DFT results

Task: estimate the r2SCAN, harmonic result for monoclinic Li$_{9}$Zn$_{2}$P$_{2}$F$_{7}$ (space group Pm).
Answer: r2SCAN ratio of the top to the bottom of the first phonon gap (1 if gapless) 1, ω$_{max}$ (r2SCAN) 649 1/cm and softest optical mode frequency at the Γ point (r2SCAN, negative for an unstable mode) 24 1/cm

Task: estimate the r2SCAN, harmonic result for monoclinic Pb$_{2}$TmSbO$_{6}$ (space group C2/c).
Answer: r2SCAN ratio of the top to the bottom of the first phonon gap (1 if gapless) 1.06, ω$_{max}$ (r2SCAN) 746 1/cm, softest optical mode frequency at the Γ point (r2SCAN, negative for an unstable mode) 46 1/cm, average vibrational frequency of Sb (r2SCAN) 241 1/cm, RMS displacement of Sb along one axis at 298 K (r2SCAN) 0.056 angstrom and RMS displacement of Sb along one axis at 0 K (r2SCAN) 0.0281 angstrom

Q: What does r2SCAN, harmonic give for d-type KCuF$_{3}$?
A: The r2SCAN ratio of the top to the bottom of the first phonon gap (1 if gapless) is 1, the ω$_{max}$ (r2SCAN) is 517 1/cm and the softest optical mode frequency at the Γ point (r2SCAN, negative for an unstable mode) is 84 1/cm.

Q: What does r2SCAN, harmonic give for gillardite (Cu$_{3}$Ni(OH)$_{6}$Cl$_{2}$)?
A: The r2SCAN ratio of the top to the bottom of the first phonon gap (1 if gapless) is 1.02, the ω$_{max}$ (r2SCAN) is 3540 1/cm and the softest optical mode frequency at the Γ point (r2SCAN, negative for an unstable mode) is 105 1/cm.